Calculated properties

Within r2SCAN+rVV10, F4RbTi [Pmma] is found to have a cell volume (Z = 2) of 189.2 Å³.

Within rigid-ion Morse (force field), calcium metagermanate wollastonite [P-1] is found to have a unit cell volume of 433.3 Å³ and a number of formula units Z of 6.

Within DFT-PBEsol, GeNiTi [P-62m] is found to have a unit cell volume (9 atoms) of 121.5 Å³ and a volume per atom of 13.50 Å³.

Within PBE+U, MnO5V2 [C2/c] is found to have a unit cell volume (32 atoms) of 354.2 Å³.